{"formula": "orthorhombic Al3SbTe3", "sg": "#38", "case": "temperature: 300", "xc": "Boltzmann equation in PET-MAD, on a structure that the potential relaxed and DFT didn't", "Λ at κ_cum/κL = 0.5 (MLP-based phonon BTE, 300 K) [nm]": 49.9, "κph(300 K) along a from Boltzmann transport with a machine-learned force field [W/mK]": 11.45, "κL along b at room temperature (BTE, MLIP) [W/mK]": 7.07, "κph ∥ c (300 K, BTE, ML potential) [W/mK]": 5.31}